Formula	Space group	Functional	Result
Tl2PbMnCl6	No. 2	r2SCAN+U+rVV10	unit cell volume (10 atoms) 283.7 Å³
perovskite CdVO3	Pnma	GGA-PBEsol	unit cell volume (20 atoms) 209.4 Å³; volume per atom 10.47 Å³
La2AsPO8	I-4	HSE	conventional cell volume (Z = 2) 307.7 Å³
Cr3Ge	No. 223	DFT-LDA	volume of the unit cell (Z = 2) 89.60 Å³
RbGaO2	No. 122	HSEsol	conventional cell volume 253.8 Å³; number of atoms in the cell 16
LaCu2Ni3	No. 191	MACE-MPA-0 (machine-learned potential)	unit cell volume 89.62 Å³; number of formula units Z 1; volume per atom 14.94 Å³
BaSrHf2O6	Fm-3m	WC	volume of the conventional unit cell (40 atoms) 563.1 Å³
ZnBAsO5	P3121	MACE-MPA-0 (machine-learned potential)	unit-cell volume 256.2 Å³; number of formula units Z 3
W3Mo4	No. 42	MACE-MPA-0 (machine-learned potential)	unit cell volume 443.1 Å³; number of atoms in the cell 28
MgHgCd	No. 99	GGA-PBEsol	volume of the conventional unit cell (6 atoms) 124.0 Å³
Sr2La4Bi3N2	I4/mmm	r2SCAN+rVV10	unit cell volume 667.7 Å³; number of atoms in the cell 22; volume per atom 30.35 Å³
K3Ta2NbO9	P-3m1	GGA-PBE	conventional cell volume (15 atoms) 196.0 Å³; volume per atom 13.07 Å³